Simulation summary

With vdW-DF2, we obtain for Li₂IrI₆ [P-31m] a cell volume (Z = 1) of 312.5 Å³.

With MACE-MPA-0 (machine-learned potential), we obtain for Rh2O3(II)-type alumina a cell volume (Z = 4) of 170.7 Å³.

With DFT-HSE06, we obtain for FeTiTaO₆ [P4₂nm] a cell volume (18 atoms) of 194.6 Å³.

With DFT-PBEsol, we obtain for Sr₃SnGe₂F₁₈ [R32] a cell volume (hexagonal axes) of 1136 Å³ and a number of formula units Z of 3.